First-principles data

DFT (r2SCAN) predicts that Zn₂MgN₂ (No. 53) has a conventional cell volume (Z = 4) of 234.6 Å³.

DFT (r2SCAN) gives SrAg4Au (F-43m) a conventional cell volume of 494.9 Å³ and a number of formula units Z of 4.

GFN1-xTB (tight binding) gives Al₃GaPAs₃ (No. 156) a conventional cell volume of 176.3 Å³ and a number of atoms in the cell of 8.

PBE+D3(BJ) gives 4H-SnS2 (P63mc) a conventional cell volume of 135.4 Å³ and a number of atoms in the cell of 6.

DFT (r2SCAN) gives KPd2S3 (R-3m) a conventional cell volume (hexagonal axes, Z = 6) of 823.3 Å³ and a volume per atom of 22.87 Å³.

PET-OMat-S (machine-learned potential) predicts that TlHgCl (No. 129) has a conventional cell volume of 201.1 Å³ and a number of atoms in the cell of 6.

r²SCAN+D3(BJ) predicts that bulk Janus 3R-MoSSe (remark: doubtful) has a conventional cell volume (hexagonal axes) of 171.8 Å³ and a number of atoms in the cell of 9.

SevenNet-0 (machine-learned potential) gives Zn₂RhTi₃ (No. 99) a conventional cell volume of 93.04 Å³ and a number of atoms in the cell of 6.

DFT (r2SCAN) gives ScAlGe₂O₇ (No. 5) a conventional cell volume (22 atoms) of 249.4 Å³ and a volume per atom of 11.33 Å³.

HISS+SOC gives GaCuAg₄As (No. 123) (remark: doubtful: it relaxed to a cell whose proportions differ from the given one's by over 8%) a conventional cell volume (7 atoms) of 123.9 Å³.

r²SCAN+rVV10 gives Mg₂TlSbTe₄ (No. 166) a conventional cell volume (hexagonal axes, Z = 3) of 738.2 Å³.

HISS+SOC gives Ni6SnPb (Cmmm) a conventional cell volume of 202.3 Å³, a number of atoms in the cell of 16 and a volume per atom of 12.64 Å³.

PBE+D3(BJ) predicts that Ga₂SeS (No. 156) has a conventional cell volume (8 atoms) of 184.7 Å³.

PET-MAD-S 1.6+D3(BJ) (machine-learned potential) gives Cu4Cd2HfSnS8 (Amm2) a conventional cell volume of 663.3 Å³ and a number of atoms in the cell of 32.

PET-MAD-S 1.6 (machine-learned potential) gives Hf₈C₅ (No. 166) a conventional cell volume (hexagonal axes) of 591.2 Å³ and a number of formula units Z of 3.

DFT (LDA) gives Os₂O₅ (No. 12) a conventional cell volume of 174.4 Å³, a number of formula units Z of 2 and a volume per atom of 12.46 Å³.